First-principles data

rhombohedral Ga3Al2N3Sb2 (R3m) / rev-vdW-DF2 / unit cell volume (hexagonal axes): 517.7 Å³ / number of formula units Z: 3
orthorhombic NbI2Cl3 (Pmmn) / r2SCAN+rVV10 / unit cell volume (12 atoms): 436.8 Å³
monoclinic ThK2I4Br2 (C2/m) / r2SCAN+rVV10 / unit cell volume (Z = 2): 750.6 Å³
tetragonal Sc2PdO4 (I4/mmm) / DFT (r2SCAN) / unit cell volume: 162.3 Å³ / number of atoms in the cell: 14
orthorhombic SnClI (Pnma) / r2SCAN+rVV10 / unit cell volume: 379.1 Å³ / number of formula units Z: 4
rhombohedral antimony selenide / PBE+D3(BJ) / unit cell volume (hexagonal axes): 392.0 Å³ / number of formula units Z: 3
rhombohedral Pt3Co3Ti2 (R-3m) / optB88-vdW / unit cell volume (hexagonal axes): 328.4 Å³ / number of formula units Z: 3 / volume per atom: 13.68 Å³
orthorhombic NbCaO3 (Pnma) / DFT (r2SCAN) / unit cell volume: 244.6 Å³ / number of formula units Z: 4
Ta2WSi6 (C222) / optB88-vdW / unit cell volume (Z = 2): 261.4 Å³
perovskite lanthanum rhodate / revPBE+D3 / unit cell volume (20 atoms): 250.6 Å³ / volume per atom: 12.53 Å³
tetragonal Y2Ge (I4/mcm) / DFT (r2SCAN) / unit cell volume (Z = 4): 313.8 Å³
In2STe2 (P2/m) / BEEF-vdW / unit cell volume (Z = 2): 308.8 Å³